Calculated properties

At the r2SCAN with HSE06 band edges level, Fe3Si on Si(001), with segregated As (remark: this method failed its lab check) shows an electron barrier height of 0.37 eV and a hole barrier height of 0.74 eV.
At the r2SCAN+rVV10 with HSE06 band edges level, the NbS$_{2}$–1L BiOBr interface (remark: this method failed a lab check: a barrier's change between two contacts, against spectra) shows an electron barrier height of 1.34 eV and a hole barrier height of 1.77 eV.
According to r2SCAN with HSE06 band edges, an IrSn/ZnO (10$\bar{1}$0) stack (remark: this method failed its lab check) has an electron barrier height of -0.01 eV and a hole barrier height of 2.51 eV.
According to r2SCAN with HSE06 band edges, a Zr$_{3}$Cu$_{4}$Si$_{2}$/InAlAs$_{2}$ (001) stack (remark: this method failed its lab check) has an electron barrier height of 0.62 eV and a hole barrier height of 0.74 eV.
At the DFT-HSE06 level, Al substituting for Si at the C49-TiSi$_{2}$(131)/Si(111) interface (sheet concentration of 1.3×10¹⁴ atoms/cm²) (remark: an idealized interface; the same calculation in r2SCAN failed its lab check) shows a Schottky barrier height for electrons, φ$_{Bn}$ of 0.79 eV and a valence-band Schottky barrier of 0.36 eV.
At the r2SCAN+rVV10 with HSE06 band edges level, the P$\bar{3}$m1 NiTe$_{2}$ (0001)/P4$_{2}$/mnm SnO$_{2}$ (110) interface, lattice match 2 (remark: this method failed a lab check: a barrier's change between two metals on one substrate) shows an electron barrier height of -0.323 eV and a hole barrier height of 3.18 eV.
In the lab, Au on ZnTe shows a Schottky barrier for holes of 0.65 eV. According to r2SCAN with HSE06 band edges, an Au/ZnTe (001) stack (remark: this method failed a lab check: a barrier's change between two contacts on one III–V crystal; this method failed a lab check: a barrier's change between two nitrides or other such compounds on Si or Ge) has an electron barrier height of 1.22 eV and a hole barrier height of 0.74 eV.
At the r2SCAN with HSE06 band edges level, a HfC/β-Ga$_{2}$O$_{3}$ (001) stack (remark: this method failed its lab check) shows an electron barrier height of -0.09 eV and a hole barrier height of 4.28 eV.
At the r2SCAN+rVV10 with HSE06 band edges level, the P2$_{1}$/c MoO$_{2}$ (100)/Fd$\bar{3}$m ZnAl$_{2}$O$_{4}$ (111) interface (remark: this method failed a lab check: a barrier's change between two metals on one substrate) shows an electron barrier height of 4.04 eV and a hole barrier height of 2.00 eV.
At the r2SCAN+rVV10 with HSE06 band edges level, the P6$_{3}$/mmc PtSn (10$\bar{1}$1)/P4mm PbTiO$_{3}$ (100) interface (remark: this method failed a lab check: a barrier's change between two metals on one substrate) shows an electron barrier height of 0.729 eV and a hole barrier height of 2.13 eV.
At the r2SCAN with HSE06 band edges level, a Ca$_{2}$N/β-Ga$_{2}$O$_{3}$ (010) stack (remark: this method failed its lab check) shows an electron barrier height of -0.18 eV and a hole barrier height of 4.37 eV.
According to r2SCAN+rVV10 with HSE06 band edges, the P$\bar{3}$m1 TiSe$_{2}$ (0001)/P6$_{3}$/mmc Zr$_{2}$N$_{2}$S (0001) interface (remark: this method failed a lab check: a barrier's change between two metals on one substrate) has an electron barrier height of 1.24 eV and a hole barrier height of 0.190 eV.
At the r2SCAN+rVV10 with HSE06 band edges level, the I4/mmm MoSi$_{2}$ (110)/P6$_{3}$/mmc YSF (0001) interface (remark: this method failed a lab check: a barrier's change between two metals on one substrate) shows an electron barrier height of 0.766 eV and a hole barrier height of 2.77 eV.
According to r2SCAN with HSE06 band edges, a RhGa/ZnO (0001) stack (remark: this method failed its lab check) has an electron barrier height of -0.40 eV and a hole barrier height of 2.90 eV.
According to r2SCAN+rVV10 with HSE06 band edges, the Pm$\bar{3}$m TmMg (110)/P4$_{2}$/mnm ZnF$_{2}$ (110) interface (remark: this method failed a lab check: a barrier's change between two metals on one substrate; 4f levels left out) has an electron barrier height of 0.289 eV and a hole barrier height of 5.86 eV.
At the r2SCAN with HSE06 band edges level, a WIr/ZnS (110) stack (remark: this method failed its lab check) shows an electron barrier height of 1.46 eV and a hole barrier height of 1.90 eV.